Calculated properties

1. Sc$_{3}$In$_{3}$Ga$_{2}$BAl$_{3}$N$_{12}$ in No. 143: r2SCAN+D3(BJ)-ATM unit cell volume (Z = 1) 292.4 Å³
2. Na$_{3}$CoO(CO$_{3}$)$_{2}$ in No. 1: r2SCAN+U cell volume V (13 atoms) 172.1 Å³
3. GdTaO$_{3}$ in No. 46: r²SCAN unit cell volume 518.0 Å³, number of formula units Z 8
4. Pt$_{4}$ZrSTe$_{9}$ in No. 8: rVV10 cell volume (Z = 2) 806.8 Å³
5. BaAl$_{4}$O$_{7}$ in No. 15: r²SCAN unit-cell volume 663.4 Å³, number of formula units Z 4
6. SrCd2As2 in P-3m1: r2SCAN+rVV10 unit cell volume 127.2 Å³, number of atoms in the cell 5
7. WTcIr$_{2}$ in No. 123: r²SCAN cell volume V 57.96 Å³, number of atoms in the cell 4
8. HfNiP in No. 62: r²SCAN cell volume 164.3 Å³, number of atoms in the cell 12, volume per atom 13.69 Å³
9. MnP-type PdGe: AM05 unit cell volume 125.9 Å³, number of atoms in the cell 8
10. HgIn2PbBr4 in C2/m: optB88-vdW volume of the unit cell (16 atoms) 549.1 Å³
11. ScCoGe in Pnma: r²SCAN conventional cell volume (12 atoms) 184.8 Å³
12. Ga$_{5}$NP$_{3}$As in No. 44: GGA-PBEsol unit cell volume 370.6 Å³, number of atoms in the cell 20
13. α-Ge: SCAN unit cell volume (8 atoms) 182.4 Å³
14. BiCuSeO in No. 129: GGA-PBE volume of the conventional unit cell 141.6 Å³, number of formula units Z 2
15. SrMg$_{3}$SiN$_{4}$ in No. 88: r²SCAN cell volume V (144 atoms) 1797 Å³
16. Ti3As3Te in I-43m: GGA-PBEsol unit cell volume 1062 Å³, number of atoms in the cell 56
17. ZnSnN2 in Pmc21: HSE volume of the conventional unit cell 107.4 Å³, number of formula units Z 2
18. Pd$_{8}$AuBi in No. 83: r2SCAN+rVV10 unit cell volume (10 atoms) 157.5 Å³, volume per atom 15.75 Å³
19. Ba2CN2Br2 in C2/m: r²SCAN unit cell volume (14 atoms) 375.6 Å³, volume per atom 26.83 Å³
20. Er2Rh3Si in R-3m: GGA-PBEsol volume of the conventional unit cell (hexagonal axes) 297.0 Å³, number of atoms in the cell 18
21. La$_{2}$CeNpN$_{4}$ in No. 10: r²SCAN unit cell volume (8 atoms) 135.4 Å³
22. NaSrP in No. 189: rev-vdW-DF2 volume of the conventional unit cell 227.0 Å³, number of formula units Z 3
23. In2Au3Sb5 in R3m: MACE-MPA-0 (machine-learned potential) volume of the conventional unit cell (hexagonal axes) 968.4 Å³, number of formula units Z 3, volume per atom 32.28 Å³
24. Co2Pt2Cu3 in R3m: MACE-MPA-0 (machine-learned potential) unit cell volume (hexagonal axes, 21 atoms) 274.8 Å³